First-principles data

formula & symmetry & functional & remark & formation energy [eV/atom] \\
\hline
Cd$_{2}$CaSr$_{2}$Sb$_{2}$F$_{4}$ & I4/mmm, tetragonal & r²SCAN+rVV10 & - & -2.6 \\
TaPd$_{12}$Cu$_{6}$ intermetallic & R$\bar{3}$, rhombohedral & r²SCAN & - & -0.2 \\
CaY$_{2}$Ru intermetallic & P4/mmm, tetragonal & HSE06 & doubtful: it includes the strain energy of another functional's geometry & -0.3 \\
Ca$_{2}$Zn$_{3}$Al$_{5}$ intermetallic & Ibam, orthorhombic & r²SCAN & - & -0.3 \\